{"formula": "elpasolite Cl₆Cs₂NaU", "xc": "GGA-PBEsol", "unit cell volume (Z = 4) [Å³]": 1276, "volume per atom [Å³]": 31.90}
{"formula": "tetragonal Ge₂PdPtSr", "sg": "P4/nmm, #129", "xc": "r²SCAN", "unit cell volume (10 atoms) [Å³]": 196.9, "volume per atom [Å³]": 19.69}
{"formula": "Cs3VO4", "sg": "Imm2", "xc": "HSE", "unit cell volume [Å³]": 391.8, "number of atoms in the cell": 16}
{"formula": "orthorhombic CoTi₂", "sg": "Cmcm, #63", "xc": "r²SCAN", "unit cell volume [Å³]": 174.0, "number of atoms in the cell": 12}
{"formula": "trigonal C₆SiTa₅", "sg": "P31m, #157", "xc": "MACE-MPA-0 (machine-learned potential)", "unit cell volume (Z = 1) [Å³]": 151.1}
{"formula": "rhombohedral CCdN₂", "sg": "R3̄m, #166", "xc": "HSEsol", "unit cell volume (hexagonal axes) [Å³]": 154.6, "number of atoms in the cell": 12}
{"formula": "tetragonal LuPd₂Zr", "sg": "P4/mmm, #123", "xc": "r²SCAN", "unit cell volume [Å³]": 77.72, "number of atoms in the cell": 4, "volume per atom [Å³]": 19.43}
{"formula": "tetragonal CrMo₂N₂Ta", "sg": "P4mm, #99", "xc": "SevenNet-l3i5 (machine-learned potential)", "unit cell volume [Å³]": 71.08, "number of formula units Z": 1}
{"formula": "tetragonal CsAuBr3 perovskite", "sg": "I4/mmm", "xc": "PET-OMAD-S+D3(BJ) (machine-learned potential)", "unit cell volume [Å³]": 606.8, "number of formula units Z": 4}
{"formula": "SrSnSO6", "sg": "P312", "xc": "SevenNet-l3i5+D3(BJ) (machine-learned potential)", "unit cell volume [Å³]": 117.2, "number of formula units Z": 1, "volume per atom [Å³]": 13.02}
{"formula": "C15 YFe2", "sg": "Fd-3m", "xc": "r²SCAN", "unit cell volume [Å³]": 398.9, "number of formula units Z": 8}
{"formula": "orthorhombic F₇FeKRu", "sg": "Imma, #74", "xc": "r²SCAN", "unit cell volume (40 atoms) [Å³]": 603.6}
{"formula": "Pt4Bi5P3", "sg": "R3", "xc": "PET-OMat-S (machine-learned potential)", "unit cell volume (hexagonal axes, Z = 3) [Å³]": 799.9, "volume per atom [Å³]": 22.22}
{"formula": "Ba2P2O7", "sg": "C2/m", "xc": "GGA-PBEsol", "unit cell volume (Z = 2) [Å³]": 363.1}
{"formula": "orthorhombic ClGeH₃", "sg": "Cmc2₁, #36", "xc": "r2SCAN+D3(BJ)", "unit cell volume (20 atoms) [Å³]": 317.4}
{"formula": "rhombohedral CLuNSi", "sg": "R3̄m, #166", "xc": "r²SCAN", "unit cell volume (hexagonal axes, Z = 6) [Å³]": 293.0}